La2Ni5Cu5 (Amm2) by PBE => unit cell volume (24 atoms) 362.5 Å³
ZrPbO$_{2}$Se (P4mm, #99) by PBE => volume of the conventional unit cell 100.3 Å³, number of formula units Z 1, volume per atom 20.05 Å³
Ni$_{2}$CeAs$_{2}$ (P4/nmm, #129) by MACE-MPA-0 (machine-learned potential) => cell volume (10 atoms) 166.8 Å³
WRe3S4Te4 (R3m) by PBEsol => volume of the conventional unit cell (hexagonal axes, Z = 3) 761.5 Å³
Ni$_{3}$PdPtFe$_{5}$ (P4mm, #99) by N12 => unit cell volume 118.9 Å³, number of formula units Z 1, volume per atom 11.89 Å³
GeGa2Te4 (R-3m) by LDA => unit cell volume (hexagonal axes, 21 atoms) 543.3 Å³
Cd$_{5}$LiO$_{3}$F$_{5}$ (R3m, #160) by vdW-DF2 => volume of the unit cell (hexagonal axes, Z = 3) 687.5 Å³
WSe3 (Pm-3m) by HSE12 => cell volume V 115.9 Å³, number of formula units Z 1
Co$_{4}$Fe$_{3}$Si (I4/mmm, #139) by PET-OMat-S (machine-learned potential) => unit cell volume 180.8 Å³, number of atoms in the cell 16
Ir$_{3}$NiFe$_{2}$Mn$_{2}$ (P4mm, #99) by r2SCAN => cell volume V 106.5 Å³, number of atoms in the cell 8
ZnPdCuSn (I-4m2) by HSEsol => volume of the unit cell 120.4 Å³, number of atoms in the cell 8
Ga$_{2}$PSe (P6$_{3}$mc, #186) by r2SCAN+rVV10 => volume of the conventional unit cell 356.6 Å³, number of formula units Z 4
CuTi (P6$_{3}$/mmc, #194) by EAM (force field) (remark: doubtful: it relaxed to a cell whose proportions differ from the given one's by over 8%) => conventional cell volume (4 atoms) 60.13 Å³, volume per atom 15.03 Å³
TaRuNiO$_{6}$ (Cmmm, #65) by r2SCAN+U => volume of the unit cell 393.8 Å³, number of formula units Z 4
SnHgSe2 (R-3m) by PBE => unit cell volume (hexagonal axes, Z = 3) 310.2 Å³
ScAsO$_{3}$ (R3m, #160) by r2SCAN => cell volume (hexagonal axes) 217.9 Å³, number of atoms in the cell 15